DFT (r2SCAN) predicts that Ca10(PO4)6S [P-3] (remark: without LO-TO splitting) has a highest phonon wavenumber at q = 0 (without LO–TO splitting) of 1132 1/cm.